First-principles data

We ran optB88-vdW on WMoS2Se2 (P-6m2, #187) and found that its cell volume V is 120.0 Å³ and its number of formula units Z is 1.